Compound	Space group	Theory	Unit cell volume [Å³]	Number of atoms in the cell
hexagonal AgLuO₂	P6₃/mmc, No. 194	DFT-PBEsol	123.3	8
orthorhombic ordered Sn₀.₂₅Si₀.₂₅Ge₀.₅	Pmm2, No. 25	HSEsol	97.33	4